Computed values

non-crystalline Se$_{0.5}$Sb$_{0.2}$Ag$_{0.15}$Ge$_{0.15}$ by r2SCAN+rVV10 (remark: a learned potential made the glass) → average BEC of Ag 1.13 e, average BEC of Ge 2.32 e, average BEC of Sb 2.72 e, average BEC of Se -2.12 e
non-crystalline Zr$_{0.36}$Hf$_{0.35}$La$_{0.29}$O$_{1.86}$ by r2SCAN+rVV10 (remark: a learned potential made the glass) → average BEC of Hf 4.88 e, average BEC of La 4.22 e, average BEC of O -2.56 e, average BEC of Zr 5.02 e
amorphous In40Zn40Ga10Sn10 oxide by r2SCAN+rVV10 (remark: a learned potential made the glass) → average BEC of Ga 2.89 e, average BEC of In 3.25 e, average BEC of O -2.10 e, average BEC of Sn 3.96 e, average BEC of Zn 2.16 e
non-crystalline Te$_{0.44}$Se$_{0.33}$Ge$_{0.23}$ by r2SCAN+rVV10 (remark: a learned potential made the glass) → average BEC of Ge 2.37 e, average BEC of Se -1.41 e, average BEC of Te -0.16 e
non-crystalline Se$_{0.5}$Te$_{0.37}$Ge$_{0.13}$ by r2SCAN+rVV10 (remark: a learned potential made the glass) → average BEC of Ge 2.54 e, average BEC of Se -1.06 e, average BEC of Te 0.55 e
non-crystalline silicon aluminum oxynitride (Si$_{0.85}$Al$_{0.15}$O$_{0.77}$N$_{0.77}$) by r2SCAN+rVV10 (remark: a learned potential made the glass) → average BEC of Al 2.83 e, average BEC of N -2.23 e, average BEC of O -1.91 e, average BEC of Si 3.23 e
amorphous Si73Ge27 oxide by r2SCAN+rVV10 (remark: a learned potential made the glass; the cells have voids) → average BEC of Ge 3.18 e, average BEC of O -1.61 e, average BEC of Si 3.23 e
amorphous Si53Mg39B8 oxynitride with 15% N by r2SCAN+rVV10 (remark: a learned potential made the glass) → average BEC of B 2.15 e, average BEC of Mg 2.04 e, average BEC of N -2.03 e, average BEC of O -1.74 e, average BEC of Si 3.08 e
non-crystalline Se$_{0.79}$Si$_{0.15}$As$_{0.06}$ by r2SCAN+rVV10 (remark: a learned potential made the glass) → average BEC of As 1.66 e, average BEC of Se -0.55 e, average BEC of Si 2.27 e
amorphous La51Nb49 oxide by r2SCAN+rVV10 (remark: a learned potential made the glass) → average BEC of La 4.38 e, average BEC of Nb 5.47 e, average BEC of O -2.46 e
amorphous Al71Si15Ca14 oxide by r2SCAN+rVV10 (remark: a learned potential made the glass) → average BEC of Al 2.70 e, average BEC of Ca 2.37 e, average BEC of O -1.80 e, average BEC of Si 3.09 e
amorphous Hf70Ta30 oxide by r2SCAN+rVV10 (remark: a learned potential made the glass) → average BEC of Hf 5.12 e, average BEC of O -2.48 e, average BEC of Ta 5.95 e
amorphous B53Mg47 oxynitride with 29% N by r2SCAN+rVV10 (remark: a learned potential made the glass) → average BEC of B 1.97 e, average BEC of Mg 2.03 e, average BEC of N -2.00 e, average BEC of O -1.72 e
non-crystalline Ta$_{0.54}$Y$_{0.29}$Zr$_{0.17}$O$_{2.12}$ by r2SCAN+rVV10 (remark: a learned potential made the glass) → average BEC of O -2.46 e, average BEC of Ta 5.86 e, average BEC of Y 4.08 e, average BEC of Zr 5.20 e
non-crystalline La$_{0.5}$Hf$_{0.4}$Bi$_{0.1}$O$_{1.7}$ by r2SCAN+rVV10 (remark: a learned potential made the glass) → average BEC of Bi 3.88 e, average BEC of Hf 4.79 e, average BEC of La 4.19 e, average BEC of O -2.59 e
non-crystalline Te$_{0.53}$Si$_{0.37}$Ge$_{0.1}$ by r2SCAN+rVV10 (remark: a learned potential made the glass) → average BEC of Ge 1.64 e, average BEC of Si 1.26 e, average BEC of Te -1.18 e
amorphous Si93O7 at 2.376 g/cm³ by r2SCAN+rVV10 (remark: a learned potential made the glass) → average BEC of O -2.76 e, average BEC of Si 0.21 e
non-crystalline silicon aluminum oxynitride (Si$_{0.67}$Al$_{0.33}$O$_{0.976}$N$_{0.573}$) by r2SCAN+rVV10 (remark: a learned potential made the glass) → average BEC of Al 2.75 e, average BEC of N -2.19 e, average BEC of O -1.86 e, average BEC of Si 3.21 e
amorphous Hf10Te90 oxide by r2SCAN+rVV10 (remark: a learned potential made the glass) → average BEC of Hf 5.56 e, average BEC of O -2.19 e, average BEC of Te 4.27 e
non-crystalline Na$_{2}$O-SiO$_{2}$ (molar ratio 33.9:66.1) by r2SCAN+rVV10 (remark: a learned potential made the glass) → average BEC of Na 1.06 e, average BEC of O -1.59 e, average BEC of Si 2.90 e
non-crystalline Hf$_{0.75}$Si$_{0.25}$O$_{x}$ by r2SCAN+rVV10 (remark: a learned potential made the glass) → average BEC of Hf 4.86 e, average BEC of O -2.27 e, average BEC of Si 3.59 e
non-crystalline Ti$_{0.38}$Zr$_{0.34}$Ta$_{0.28}$O$_{2.14}$ by r2SCAN+rVV10 (remark: a learned potential made the glass) → average BEC of O -2.55 e, average BEC of Ta 6.09 e, average BEC of Ti 5.02 e, average BEC of Zr 5.39 e
non-crystalline Zn$_{0.4}$B$_{0.24}$Ge$_{0.18}$Si$_{0.18}$O$_{1.48}$ by r2SCAN+rVV10 (remark: a learned potential made the glass) → average BEC of B 2.25 e, average BEC of Ge 3.32 e, average BEC of O -1.74 e, average BEC of Si 3.26 e, average BEC of Zn 2.12 e
non-crystalline Nb$_{0.62}$Ti$_{0.2}$Si$_{0.07}$Te$_{0.11}$O$_{2.31}$ by r2SCAN+rVV10 (remark: a learned potential made the glass) → average BEC of Nb 6.26 e, average BEC of O -2.48 e, average BEC of Si 4.37 e, average BEC of Te 4.53 e, average BEC of Ti 5.26 e
non-crystalline Se$_{0.64}$Ge$_{0.19}$As$_{0.17}$ by r2SCAN+rVV10 (remark: a learned potential made the glass) → average BEC of As 1.58 e, average BEC of Ge 2.37 e, average BEC of Se -1.12 e
non-crystalline Zn$_{0.74}$Si$_{0.14}$W$_{0.12}$O$_{1.38}$ by r2SCAN+rVV10 (remark: a learned potential made the glass) → average BEC of O -1.95 e, average BEC of Si 3.20 e, average BEC of W 5.20 e, average BEC of Zn 2.19 e
amorphous Si66B19Ge15 oxide by r2SCAN+rVV10 (remark: a learned potential made the glass; the cells have voids) → average BEC of B 2.11 e, average BEC of Ge 3.19 e, average BEC of O -1.59 e, average BEC of Si 3.24 e
non-crystalline Si$_{0.72}$Ti$_{0.16}$Al$_{0.12}$O$_{1.94}$ by r2SCAN+rVV10 (remark: a learned potential made the glass) → average BEC of Al 2.75 e, average BEC of O -1.73 e, average BEC of Si 3.36 e, average BEC of Ti 3.81 e
amorphous Sn72In28 oxide by r2SCAN+rVV10 (remark: a learned potential made the glass) → average BEC of In 3.39 e, average BEC of O -2.10 e, average BEC of Sn 4.11 e
non-crystalline zirconium yttrium oxynitride (Zr$_{0.64}$Y$_{0.36}$O$_{0.728}$N$_{0.728}$) by r2SCAN+rVV10 (remark: a learned potential made the glass) → average BEC of N -3.34 e, average BEC of O -2.73 e, average BEC of Y 3.88 e, average BEC of Zr 4.72 e
non-crystalline Se$_{0.74}$Ge$_{0.17}$Te$_{0.09}$ by r2SCAN+rVV10 (remark: a learned potential made the glass) → average BEC of Ge 2.40 e, average BEC of Se -0.65 e, average BEC of Te 0.74 e
non-crystalline silicon aluminum oxynitride (Si$_{0.79}$Al$_{0.21}$O$_{1.111}$N$_{0.523}$) by r2SCAN+rVV10 (remark: a learned potential made the glass) → average BEC of Al 2.74 e, average BEC of N -2.13 e, average BEC of O -1.79 e, average BEC of Si 3.20 e